First-principles data

* Ca$_2$IrPtGe$_4$ (Amm2, no. 38): r²SCAN resistivity times mean free path along worst axis 21.1 ×10⁻¹⁶ Ω m²
* Ca$_2$AuSn (Amm2, no. 38): r²SCAN resistivity times mean free path along worst axis 49.1 ×10⁻¹⁶ Ω m²
* NbRhPdPt (I$\bar{4}$m2, no. 119): r²SCAN resistivity times mean free path along worst axis 12.2 ×10⁻¹⁶ Ω m²
* Sc$_6$SiS$_5$ (C2/m, no. 12): r²SCAN resistivity times mean free path along worst axis 16.7 ×10⁻¹⁶ Ω m²
* Ba4SnSb (I41/amd): r²SCAN resistivity times mean free path along worst axis 76.9 ×10⁻¹⁶ Ω m², spin polarisation of current 98 %
* MgCo$_4$Ga$_{11}$ (P2/m, no. 10): r²SCAN resistivity times mean free path along worst axis 74.4 ×10⁻¹⁶ Ω m²
* Au$_4$Sn$_3$Bi (Cmmm, no. 65): r²SCAN resistivity times mean free path along worst axis 9.01 ×10⁻¹⁶ Ω m²
* Sc$_8$Zn$_2$In (C2/m, no. 12): r²SCAN resistivity times mean free path along worst axis 47.8 ×10⁻¹⁶ Ω m², spin polarisation of current -2 %
* ZrTi5Zn4 (P4/mmm): r²SCAN resistivity times mean free path along worst axis 96.4 ×10⁻¹⁶ Ω m²
* ScNi$_5$Ge$_2$ (Immm, no. 71): r²SCAN resistivity times mean free path along worst axis 22.0 ×10⁻¹⁶ Ω m²
* Nb$_3$V$_8$Al (P3m1, no. 156): r²SCAN resistivity times mean free path along worst axis 34.6 ×10⁻¹⁶ Ω m²
* ordered Zr$_{0.5}$Ti$_{1.5}$Cu (P4mm, no. 99): r²SCAN resistivity times mean free path along worst axis 35.0 ×10⁻¹⁶ Ω m²
* La$_2$Ni$_4$AlP$_3$ (P$\bar{4}$m2, no. 115): r²SCAN resistivity times mean free path along worst axis 28.3 ×10⁻¹⁶ Ω m²
* Y$_6$CoTe$_2$ (Amm2, no. 38): r2SCAN+rVV10 resistivity times mean free path along worst axis 99.6 ×10⁻¹⁶ Ω m²
* Mg6Pt5Ga (Immm): r²SCAN resistivity times mean free path along worst axis 20.2 ×10⁻¹⁶ Ω m²
* Pd$_5$AgAu$_{12}$ (C2/m, no. 12): r²SCAN resistivity times mean free path along worst axis 11.6 ×10⁻¹⁶ Ω m²